DFT results

Crystal & Space group & Theory & Remark & Result \\
\hline
TlLa2I2 & P-3m1 & r2SCAN+rVV10 & - & volume of the conventional unit cell (5 atoms) 195.5 Å³; volume per atom 39.09 Å³ \\
BaLaTi2O6 & P4/mmm & GGA-PBEsol & - & volume of the conventional unit cell (10 atoms) 123.0 Å³ \\
Hg2CrO4 & P2/c & r2SCAN+rVV10 & - & volume of the conventional unit cell 245.3 Å³; number of atoms in the cell 14 \\
Bi2Si6O15 & P63/m & PBE0 & - & volume of the conventional unit cell (Z = 2) 659.6 Å³ \\
ZnCdCu2F8 & Cmme & GGA-PBE & - & volume of the conventional unit cell 578.8 Å³; number of formula units Z 4 \\
Rb2AcYS4 & P2/m & r²SCAN & - & volume of the conventional unit cell (8 atoms) 242.3 Å³; volume per atom 30.28 Å³ \\
BaCaS2 & R-3m & r2SCAN+rVV10 & - & volume of the conventional unit cell (hexagonal axes) 329.8 Å³; number of formula units Z 3 \\
La3Pd2Cu9 & Immm & r2SCAN+rVV10 & - & volume of the conventional unit cell (Z = 2) 474.6 Å³; volume per atom 16.95 Å³ \\
Se (elemental selenium) & P42/mnm & r2SCAN+rVV10 & doubtful: the k-mesh, or the interpolation on it, may be too coarse & volume of the conventional unit cell (4 atoms) 107.0 Å³ \\
Mg3PAs & Cmme & GGA-PBE & - & volume of the conventional unit cell (Z = 4) 457.3 Å³; volume per atom 22.86 Å³ \\
hexagonal Mg2Ni & P6222 & r²SCAN & - & volume of the conventional unit cell 301.0 Å³; number of atoms in the cell 18 \\
HPbOBr & Pnma & GGA-PBEsol & - & volume of the conventional unit cell 295.6 Å³; number of atoms in the cell 16 \\
WPt2S4Se2 & P3m1 & rev-vdW-DF2 & - & volume of the conventional unit cell (9 atoms) 176.4 Å³ \\
Zr5As2Te4 & C2/m & r2SCAN+rVV10 & - & volume of the conventional unit cell 544.9 Å³; number of formula units Z 2 \\
Fe5GeB2 & I4/mcm & r²SCAN & - & volume of the conventional unit cell (32 atoms) 328.3 Å³ \\
SrPd2As2 & P4/nmm & r²SCAN & - & volume of the conventional unit cell 199.9 Å³; number of formula units Z 2; volume per atom 19.99 Å³ \\
GeSe2 (germanium(IV) selenide) & Pa-3 & rev-vdW-DF2 & - & volume of the conventional unit cell 302.5 Å³; number of atoms in the cell 12 \\
Ta3Nb2VN6 & P3 & GGA-PBE & - & volume of the conventional unit cell (12 atoms) 134.9 Å³ \\
Cs3AuC4N4 & R3c & r²SCAN & - & volume of the conventional unit cell (hexagonal axes) 1827 Å³; number of atoms in the cell 72; volume per atom 25.37 Å³ \\
HfSn3O8 & C2 & vdW-DF & doubtful: it relaxed to a cell whose proportions differ from the given one's by over 8% & volume of the conventional unit cell (24 atoms) 530.4 Å³ \\
CdZn4S4Te & R3m & PBE+D3 & - & volume of the conventional unit cell (hexagonal axes) 668.2 Å³; number of atoms in the cell 30 \\
Bi2O2Se & I4/mmm & PBEsol+D3(BJ) & - & volume of the conventional unit cell 180.3 Å³; number of atoms in the cell 10; volume per atom 18.03 Å³ \\
rock-salt scandium(III) nitride & Fm-3m & PET-MAD-S 1.6 (machine-learned potential) & - & volume of the conventional unit cell (Z = 4) 89.85 Å³ \\
Na3Sc3Ag6As4P2 & P321 & PET-MAD-S 1.6 (machine-learned potential) & - & volume of the conventional unit cell (Z = 1) 347.5 Å³ \\